Calculated properties

crystal  symmetry  functional  E$_{form}$ [eV atom⁻¹]
Co3 F12 Mn1  C2/c  DFT-HSE06  -2.4
Ca2 Cd1 P1 Sb1  Cmc2$_{1}$  r2SCAN+rVV10  -1.0
Ge1 O1 Ti2  R$\bar{3}$m  SevenNet-0 (machine-learned potential)  -1.4
Ca$_{2}$Ge (dicalcium germanide)  Fm$\bar{3}$m  DFT-r2SCAN  -0.7
TiAg2In  P4mm  SCAN  -0.1
Au1 Cu1 Mg4 Rh2  R$\bar{3}$m  DFT-r2SCAN  -0.4
ordered Mg$_{0.5}$Cd$_{0.5}$Se  P4/mmm  DFT-r2SCAN  -1.0
Cu8Al  I4/mmm  DFT-HSE06  -0.1